Simulation summary

[HSE06 with spin–orbit coupling] Ca1 H4 N2 (space group P21/c, monoclinic), holes: Seebeck coefficient α for a doping density of 1e+18/cm³ at 900 K = 818 μV K⁻¹, Seebeck coefficient α for a doping density of 1e+19/cm³ at 900 K = 620 μV K⁻¹, Seebeck coefficient α for a doping density of 1e+20/cm³ at 900 K = 422 μV K⁻¹, Seebeck coefficient α for a doping density of 1e+21/cm³ at 900 K = 225 μV K⁻¹
[r²SCAN with spin–orbit coupling] Al1 Co1 Mn1 Ta1 (space group F-43m, cubic), conduction electrons (remark: The undoped crystal's own electrons and holes change the coefficient by 10 μV/K or more up to 10¹⁹ per cm³ at 600 K and up to 10²⁰ at 900 K, and the second set's often at heavier doping and lower temperature too. Those values, of which some even have their sign reversed, hang on the gap, and on giving electrons and holes the same relaxation time. HSE06 gives these bands a gap of 1.33 eV): Seebeck coefficient α for a doping density of 1e+18/cm³ at 900 K = 23 μV K⁻¹, Seebeck coefficient α for a doping density of 1e+19/cm³ at 900 K = -8 μV K⁻¹, Seebeck coefficient α for a doping density of 1e+20/cm³ at 900 K = -252 μV K⁻¹, Seebeck coefficient α for a doping density of 1e+21/cm³ at 900 K = -285 μV K⁻¹
[r²SCAN with spin–orbit coupling] In2 Se3 (space group Cc, monoclinic), holes (remark: The undoped crystal's own electrons and holes change the coefficient by 10 μV/K or more up to 10¹⁸ per cm³ at 900 K, and the second set's often at heavier doping and lower temperature too. Those values hang on the gap, and on giving electrons and holes the same relaxation time. r2SCAN usually makes a gap too narrow. HSE06 gives these bands a gap of 1.43 eV): Seebeck coefficient α for a doping density of 1e+18/cm³ at 900 K = 626 μV K⁻¹, Seebeck coefficient α for a doping density of 1e+19/cm³ at 900 K = 494 μV K⁻¹, Seebeck coefficient α for a doping density of 1e+20/cm³ at 900 K = 301 μV K⁻¹, Seebeck coefficient α for a doping density of 1e+21/cm³ at 900 K = 129 μV K⁻¹
[r²SCAN with spin–orbit coupling] As1 In1 Pt5 (space group P4/mmm, tetragonal), holes (remark: The undoped crystal's own electrons and holes change the coefficient by 10 μV/K or more up to 10²⁰ per cm³ at 300 K, up to 10²¹ at 600 K and up to 10²¹ at 900 K, and the second set's often at heavier doping and lower temperature too. Those values, of which some even have their sign reversed, hang on the overlap, and on giving electrons and holes the same relaxation time. r2SCAN can close a real gap. HSE06 gives these bands no gap): Seebeck coefficient α for a doping density of 1e+18/cm³ at 900 K = -9 μV K⁻¹, Seebeck coefficient α for a doping density of 1e+19/cm³ at 900 K = -9 μV K⁻¹, Seebeck coefficient α for a doping density of 1e+20/cm³ at 900 K = -7 μV K⁻¹, Seebeck coefficient α for a doping density of 1e+21/cm³ at 900 K = 5 μV K⁻¹
[r²SCAN with spin–orbit coupling] I2 Sn1 (space group C2/m, monoclinic), conduction electrons: Seebeck coefficient α for a doping density of 1e+18/cm³ at 900 K = -631 μV K⁻¹, Seebeck coefficient α for a doping density of 1e+19/cm³ at 900 K = -434 μV K⁻¹, Seebeck coefficient α for a doping density of 1e+20/cm³ at 900 K = -249 μV K⁻¹, Seebeck coefficient α for a doping density of 1e+21/cm³ at 900 K = -88 μV K⁻¹
[HSE06 with spin–orbit coupling] Hg3BeS4 (space group I-42m), holes: Seebeck coefficient α for a doping density of 1e+18/cm³ at 900 K = 745 μV K⁻¹, Seebeck coefficient α for a doping density of 1e+19/cm³ at 900 K = 548 μV K⁻¹, Seebeck coefficient α for a doping density of 1e+20/cm³ at 900 K = 352 μV K⁻¹, Seebeck coefficient α for a doping density of 1e+21/cm³ at 900 K = 174 μV K⁻¹
[r²SCAN with spin–orbit coupling] wurtz-stannite AgCd2GaS4, holes: Seebeck coefficient α for a doping density of 1e+18/cm³ at 900 K = 735 μV K⁻¹, Seebeck coefficient α for a doping density of 1e+19/cm³ at 900 K = 538 μV K⁻¹, Seebeck coefficient α for a doping density of 1e+20/cm³ at 900 K = 342 μV K⁻¹, Seebeck coefficient α for a doping density of 1e+21/cm³ at 900 K = 163 μV K⁻¹
[r²SCAN with spin–orbit coupling] Cl3 Na1 (space group Pnma, orthorhombic), conduction electrons: Seebeck coefficient α for a doping density of 1e+18/cm³ at 900 K = -822 μV K⁻¹, Seebeck coefficient α for a doping density of 1e+19/cm³ at 900 K = -624 μV K⁻¹, Seebeck coefficient α for a doping density of 1e+20/cm³ at 900 K = -425 μV K⁻¹, Seebeck coefficient α for a doping density of 1e+21/cm³ at 900 K = -225 μV K⁻¹